DFT results

SnCa2I6 (No. 148) was studied in HSE06, where its calculated band gap equals 3.76 eV.
Within r²SCAN, FeNiNaO4 (No. 10) is found to have a volume per atom of 11.1 A^3/atom.
Within PBE+D3(BJ), Lu2S2Se (No. 164) is found to have a hole conductivity effective mass (directional harmonic mean) of 1.190 m_e.
Within SCAN, ordered In0.5Al0.25Ga0.25Sb (No. 6) (superlattice with 2/2 periodicity) (remark: doubtful: it includes the strain energy of another functional's geometry) is found to have a formation energy per atom of -0.16 eV per atom.
ilmenite-type LiTaO3 (R-3) (gap: G0W0) was studied in the Bethe-Salpeter equation (on r2SCAN's bands, from G0W0's gap), where its calculated excitation energy of the lowest bright exciton (using the G0W0 quasiparticle gap) equals 5.65 eV.
Within r2SCAN with spin-orbit coupling in second variation, WMnLiCl6 (No. 149) is found to have a magnetic anisotropy energy density K calculated with the r²SCAN functional of 2.40 MJ/m³, an E_MAE/magnetic atom (r2SCAN) of 1.592 meV and an orbital magnetic moment of the most magnetic atom (r2SCAN) of 0.001 μ_B.
LuY2B6 (No. 166) was studied in PBEsol, where its bulk modulus B0 equals 177 GPa.
Within LDA, InBP2 (No. 115) is found to have a C44 of 72.65 GPa, a Poisson's ratio (Voigt–Reuss–Hill average) of 0.271, a Vickers hardness (empirical model) of 8.715 GPa, a longitudinal sound velocity vl (polycrystalline) of 6.350 km/s, a transverse sound velocity vt of the polycrystalline aggregate of 3.559 km/s and a θD from elastic constants of 457.8 K.